r2SCAN+rVV10 gives cubic Ba6 O8 Zr1 (space group Fm3̄m) a unit cell volume (60 atoms) of 1235 Å³. DFT-LDA gives trigonal In1 Mg1 Pd1 Sn1 (space group P3m1) a conventional cell volume (4 atoms) of 88.38 Å³. PET-MAD-S 1.6 (machine-learned potential) predicts that SiGe (space group Pmm2) has a volume of the conventional unit cell of 171.2 Å³, a number of atoms in the cell of 8 and a volume per atom of 21.40 Å³. HSE gives Au2HgGeS3Se (space group Cm) (remark: doubtful: it relaxed to a cell whose proportions differ from the given one's by over 8%) a unit cell volume (16 atoms) of 407.4 Å³. SevenNet-0 (machine-learned potential) predicts that cubic Co1 Hf1 Mn1 Nb1 (space group F4̄3m) has a volume of the conventional unit cell of 238.3 Å³, a number of atoms in the cell of 16 and a volume per atom of 14.89 Å³. rev-vdW-DF2 gives trigonal Nb1 Re1 S1 Se3 (space group P3m1) a cell volume V (6 atoms) of 122.0 Å³. PET-OMat-S (machine-learned potential) predicts that orthorhombic Au2 Mg3 Y2 (space group Cmmm) has a unit cell volume (Z = 2) of 340.8 Å³. r²SCAN gives cubic Cu3 Sb1 Te4 (space group P4̄3m) a unit cell volume (Z = 1) of 223.4 Å³. rigid-ion Morse (force field) predicts that rhombohedral Mg1 O6 Sn2 Zn1 (space group R3) has a conventional cell volume (hexagonal axes) of 340.1 Å³ and a number of formula units Z of 3. GGA-PBEsol predicts that kyanite (Al₂SiO₅) has a unit cell volume (Z = 4) of 296.0 Å³ and a volume per atom of 9.250 Å³. r²SCAN gives YScAl (space group I4mm) a cell volume of 144.4 Å³ and a number of atoms in the cell of 6. r2SCAN+U gives rhombohedral F6 K4 Mn1 (space group R3̄c) a unit cell volume (hexagonal axes, 66 atoms) of 1121 Å³. r²SCAN predicts that orthorhombic Nb1 Ni12 Sb3 (space group Pmm2) has a conventional cell volume of 198.4 Å³ and a number of formula units Z of 1. rVV10 gives 1T-TiS₂ (space group P3̄m1) a volume of the unit cell (Z = 1) of 58.60 Å³. DFT-LDA gives rhombohedral Ca2 Sr1 Zn9 (space group R3̄m) a unit cell volume (hexagonal axes) of 631.5 Å³, a number of atoms in the cell of 36 and a volume per atom of 17.54 Å³. vdW-DF2 predicts that Sr2LaNbO6 (space group Fm-3m) has a volume of the unit cell (40 atoms) of 674.5 Å³. r²SCAN predicts that orthorhombic Mg1 Se2 (space group Pnnm) has a conventional cell volume of 139.4 Å³, a number of formula units Z of 2 and a volume per atom of 23.23 Å³. r2SCAN+rVV10 predicts that tetragonal Dy5 Ge1 Se4 (space group I4/m) has a volume of the conventional unit cell of 473.6 Å³ and a number of formula units Z of 2. r²SCAN predicts that monoclinic Cu1 Ga1 O5 P1 (space group C2/m) has a volume of the unit cell (Z = 4) of 370.9 Å³. r²SCAN gives tetragonal Fe1 Pd1 Sb1 (space group P4/nmm) a volume of the conventional unit cell of 102.9 Å³ and a number of atoms in the cell of 6. HSE gives cubic Ca1 Ga1 Mg1 Sr1 (space group F4̄3m) a volume of the unit cell of 477.9 Å³ and a number of atoms in the cell of 16. r²SCAN predicts that Lu4NiAu3Pb4 (space group P-43m) has a conventional cell volume of 291.1 Å³ and a number of atoms in the cell of 12. HSE12s predicts that tetragonal Al3 Mo1 Nb1 Ti3 (space group P4mm) has a volume of the conventional unit cell of 128.8 Å³ and a number of formula units Z of 1. r²SCAN predicts that Mg2ZnS3 (space group Cmc21) has a conventional cell volume (Z = 4) of 519.4 Å³. PET-OMAD-S (machine-learned potential) gives Hf (space group Im-3m) a unit cell volume (2 atoms) of 42.78 Å³. GGA-PBEsol predicts that monoclinic Al2 Au2 Cu3 (space group C2/m) has a cell volume (14 atoms) of 195.0 Å³ and a volume per atom of 13.93 Å³. r2SCAN+rVV10 predicts that triclinic Br6 Mg1 (space group P1̄) has a unit-cell volume of 207.5 Å³ and a number of atoms in the cell of 7. r²SCAN gives monoclinic B5 Ba1 N1 O7 (space group P2₁) a unit cell volume of 469.3 Å³ and a number of formula units Z of 4. r2SCAN+U predicts that monoclinic Ca1 O6 Si1 V2 (space group Cc) has a unit cell volume (Z = 4) of 464.0 Å³ and a volume per atom of 11.60 Å³. DFT-LDA gives trigonal Ga1 In1 N2 (space group P3m1) a cell volume of 52.78 Å³, a number of formula units Z of 1 and a volume per atom of 13.19 Å³. HSE gives cubic Ba1 Nb2 O6 (space group Fm3̄m) a unit cell volume of 502.6 Å³ and a number of formula units Z of 4. HSE gives monoclinic Ni6 Rh3 Ta1 V2 (space group C2/m) a volume of the unit cell of 289.3 Å³, a number of atoms in the cell of 24 and a volume per atom of 12.05 Å³.